First-principles data

We ran DFT (r2SCAN) on Na3LiWO5 in P-1 and found that its total magnetic moment per atom is 0.0 μB per atom.
We ran DFT (r2SCAN) on Rb2SiTe2S in C2/m and found that its atomic volume is 37 A^3/atom.